Calculated properties

At the r2SCAN level, ZnNiMgY [F-43m, #216] shows an Y 4d PDOS at EF (states/eV/Y atom) of 0.84, a Ni 3d PDOS at EF (states/eV/Ni atom) of 0.59 and a Zn 3d PDOS at EF (states/eV/Zn atom) of 0.011. According to r2SCAN, PdCuSe₂ [Pmna, #53] has a Cu 3d PDOS at EF (states/eV/Cu atom) of 0.30, a Pd 4d PDOS at EF (states/eV/Pd atom) of 0.14 and a Se 4p PDOS at EF (states/eV/Se atom) of 0.30.